* YMn6Sn4Ge2 in P6/mmm, #191: DFT (PBE) (remark: other calculations of this phase find no net moment) magnetic moment 12.31 μB per formula unit
* CuAu-type NiPt: OFR2 magnetic moment 1.1 μB per formula unit
* MnUN2 in Pmmn, #59: DFT (r2SCAN) magnetic moment 0.00 μB per formula unit
* Ni2Rh2O5 in P1, #1: r²SCAN+U magnetic moment 0.00 μB per formula unit
* Sr5(PO4)3F in P63/m: DFT (r2SCAN) magnetic moment 0.00 μB per formula unit
* Be4Si2O7(OH)2 in Cmc21: DFT (r2SCAN) magnetic moment 0.00 μB per formula unit
* Ba6Ge in P-31m, #162: DFT (r2SCAN) magnetic moment 1.78 μB per formula unit
* Nb4Ru4Si7 in I4/mmm, #139: DFT (r2SCAN) magnetic moment 0.00 μB per formula unit
* BaErCuSe3 in Cmcm: DFT (r2SCAN) (remark: 4f moments left out) magnetic moment 0.00 μB per formula unit
* Ti7V17O56 in P-1, #2: r²SCAN+U (remark: the magnetic order is undecided) magnetic moment 1.00 μB per formula unit
* FeIr4In3 in P4/mmm, #123: DFT-LDA (remark: another spin order may be lower) magnetic moment 3.99 μB per formula unit
* Ho2(BF4)3F3 in R3c, #161: hybrid DFT (HSE06) (remark: 4f moments left out) magnetic moment 0.00 μB per formula unit
* orthorhombic iron diselenide: r²SCAN+D3 magnetic moment 0.00 μB per formula unit
* Tl2TiF6 in P-3m1: DFT (r2SCAN) magnetic moment 0.00 μB per formula unit
* RhNiAl in P3m1, #156: DFT (PBEsol) (remark: doubtful) magnetic moment 0.23 μB per formula unit
* Ag2Nb4O11 in Cc: hybrid DFT (HSE06) magnetic moment 0.00 μB per formula unit
* Li3AlP2 in Ibam, #72: hybrid DFT (HSE06) magnetic moment 0.00 μB per formula unit
* TaOCl3 in P42/mnm: DFT (r2SCAN) magnetic moment 0.00 μB per formula unit
* CuAlSi2P4 in I-4: hybrid DFT (HSE06) magnetic moment 0.00 μB per formula unit
* Tl6W2TeO18 in P42/mnm, #136: r²SCAN+rVV10 magnetic moment 0.00 μB per formula unit
* VMoF6 in C2/m: DFT (r2SCAN) (remark: the magnetic order is undecided) magnetic moment 0.00 μB per formula unit
* Zr3Cr2Ga6 in Pmmn, #59: DFT (r2SCAN) magnetic moment 0.00 μB per formula unit
* iron(II) bromide in P-3m1, #164: OFR2 (remark: in its own antiferromagnetic order) magnetic moment 0.00 μB per formula unit
* GaFeO3 in R32, #155: DFT (PBEsol) (remark: not the ground state) magnetic moment 4.99 μB per formula unit
* Rb2MnCl5 in P4/mmm, #123: DFT (r2SCAN) magnetic moment 0.00 μB per formula unit
* Cu2HfVO4 in P4/mmm, #123: WC (remark: another spin order may be lower) magnetic moment 2.33 μB per formula unit
* VSn4 in Cmmm, #65: DFT (r2SCAN) magnetic moment 0.00 μB per formula unit
* PSI3 in R3m, #160: optB86b-vdW magnetic moment 0.00 μB per formula unit
* (SBrF2)(BF4) in P21/m: r²SCAN+D4 magnetic moment 0.00 μB per formula unit
* Co3Pd2Ge3 in P3m1, #156: DFT (r2SCAN) (remark: another spin order may be lower) magnetic moment 4.36 μB per formula unit
* AcBiFe2O6 in Imm2, #44: r²SCAN+U magnetic moment 0.00 μB per formula unit
* BiSb3O6 in P1: rev-vdW-DF2 magnetic moment 0.00 μB per formula unit